Simulation summary

Calculations on Al3Fe2Si (Fd-3m) with DFT (r2SCAN) yield a maximum on-site magnetic moment of 1.27 μ_B, a magnetization of 0.00 T, a Fermi-level spin polarization magnitude of 0.00 % and an energy of the lowest non-ferromagnetic order relative to the ferromagnetic state of -39 meV per magnetic atom. Calculations on G-type Ce2Si2O7 with DFT (r2SCAN) (remark: the magnetic order is undecided) yield a maximum on-site magnetic moment of 0.95 μ_B, a magnetization of 0.15 T and an energy of the lowest non-ferromagnetic order relative to the ferromagnetic state of 0.0 meV per magnetic atom. With DFT (r2SCAN), we obtain for VHfO4 (C2/m) (remark: the magnetic order is undecided) a maximum on-site magnetic moment of 0.72 μ_B, a magnetization of 0.00 T and an energy of the lowest non-ferromagnetic order relative to the ferromagnetic state of 0.0 meV per magnetic atom. Calculations on TiCaBaF7 (P2_1/c) with r²SCAN+U (remark: the magnetic order is undecided) yield a maximum on-site magnetic moment of 0.70 μ_B, a magnetization of 0.08 T and an energy of the lowest non-ferromagnetic order relative to the ferromagnetic state of 0.0 meV per magnetic atom. Calculations on Sn7Be16ReGe8As32 (P-4) with DFT (r2SCAN) yield a maximum on-site magnetic moment of 0.53 μ_B, a magnetization of 0.00 T and an energy of the lowest non-ferromagnetic order relative to the ferromagnetic state of -1 meV per magnetic atom. Calculations on GeMoO4 (C2/m) with DFT (r2SCAN) yield a maximum on-site magnetic moment of 0.31 μ_B, a magnetization of 0.00 T and an energy of the lowest non-ferromagnetic order relative to the ferromagnetic state of -5 meV per magnetic atom. Calculations on Cu4LuSr2O8 (Cmmm) with DFT (r2SCAN) yield a maximum on-site magnetic moment of 0.46 μ_B, a magnetization of 0.00 T, a Fermi-level spin polarization magnitude of 0.00 % and an energy of the lowest non-ferromagnetic order relative to the ferromagnetic state of -31 meV per magnetic atom. Calculations on Hg2Ba3O (Cmcm) with r²SCAN+rVV10 yield a maximum on-site magnetic moment of 0.13 μ_B, a magnetization of 0.00 T, a Fermi-level spin polarization magnitude of 0.00 % and an energy of the lowest non-ferromagnetic order relative to the ferromagnetic state of -9 meV per magnetic atom.